With r2SCAN shifted to the HSE06 gap, we obtain for terbium gallium garnet (Tb3Ga5O12) an E_onset (direct absorption, α = 10/μm) of 6.09 eV, a direct absorption coefficient at 589 nm of 0.00 per μm and a photovoltaic efficiency limit of a 0.5 μm film from direct optical transitions of 0.0 %.
With r2SCAN shifted to the HSE06 gap, we obtain for KLi3Pa4O12 in Im-3 an E_onset (direct absorption, α = 10/μm) of 5.75 eV, a direct absorption coefficient at 589 nm of 0.00 per μm and a photovoltaic efficiency limit of a 0.5 μm film from direct optical transitions of 0.0 %.
Calculations on BaSrMgWO6 in F-43m with r2SCAN shifted to the HSE06 gap yield an E_onset (direct absorption, α = 10/μm) of 4.97 eV, a direct absorption coefficient at 589 nm of 0.00 per μm and a photovoltaic efficiency limit of a 0.5 μm film from direct optical transitions of 0.0 %.
Calculations on Rb2LiSbF6 in Fm-3m with r2SCAN shifted to the HSE06 gap yield an E_onset (direct absorption, α = 10/μm) of 5.79 eV, a direct absorption coefficient at 589 nm of 0.00 per μm and a photovoltaic efficiency limit of a 0.5 μm film from direct optical transitions of 0.0 %.
With r2SCAN+U shifted to the HSE06 gap, we obtain for MgVO2 in Fd-3m an E_onset (direct absorption, α = 10/μm) of 4.23 eV, a direct absorption coefficient at 589 nm of 0.00 per μm and a photovoltaic efficiency limit of a 0.5 μm film from direct optical transitions of 0.2 %.